Simulation summary

Q: What does r2SCAN+U+rVV10 give for Cl₄Cs₂I₂V [Immm, No. 71]?
A: The E_f is -1.6 eV/atom.

Task: estimate the vdW-DF-C09 result for GeNiPtSi [Pmn2₁, No. 31] (remark: doubtful: it includes the strain energy of another functional's geometry).
Answer: E_f -0.5 eV/atom

Q: What does r2SCAN give for La6RhAg5 [Cmmm]?
A: The E_f is -0.3 eV/atom.

Q: What does r2SCAN give for Ac₂F₄S [R3̄m, No. 166]?
A: The E_f is -4.1 eV/atom.

Task: estimate the vdW-DF2 result for CdSiO3 [P21/c].
Answer: E_f -2.3 eV/atom
As measured, it has a formation enthalpy of -2.465 eV/atom (monoclinic, 298 K).

Q: What does r2SCAN+rVV10 give for BiEuO₉W₂ [Pnma, No. 62]?
A: The E_f is -2.4 eV/atom.

Task: estimate the TM result for CoMnP₄ [P2/m, No. 10] (remark: doubtful: it includes the strain energy of another functional's geometry).
Answer: E_f -0.6 eV/atom

Q: What does r2SCAN give for KLa(SO₄)₂·H₂O [P3₂21, No. 154]?
A: The E_f is -2.0 eV/atom.

Q: What does PBE+D3 give for CMgNi₃ [Pm3̄m, No. 221]?
A: The E_f is -0.1 eV/atom.

Task: estimate the r2SCAN result for Rb2Pt3ZrS6 [Fmmm].
Answer: E_f -1.2 eV/atom

Task: estimate the r2SCAN result for pyrochlore gadolinium ruthenate.
Answer: E_f -2.4 eV/atom

Task: estimate the r2SCAN+U result for Ca₂FeO₆Tc [R3̄, No. 148].
Answer: E_f -2.4 eV/atom

Task: estimate the r2SCAN result for SrC₂ (strontium carbide) [C2/m, No. 12].
Answer: E_f -0.1 eV/atom
When SrC2 (tetragonal, I4/mmm) is measured, the formation enthalpy is -75 kJ/mol (298.15 K).

Q: What does HSE06 give for CHfTa₂ [Cmmm, No. 65] (remark: doubtful: it includes the strain energy of another functional's geometry)?
A: The E_f is -0.5 eV/atom.

Q: What does PBEsol give for Mo₂C (dimolybdenum carbide) [Pbcn, No. 60]?
A: The E_f is -0.2 eV/atom.
In experiments on it, the formation enthalpy is -52.3 kJ/mol (orthorhombic, 298 K).

Q: What does HSE06 give for GeSi₂Ti₃Zn₆ [C2/m, No. 12]?
A: The E_f is -0.3 eV/atom.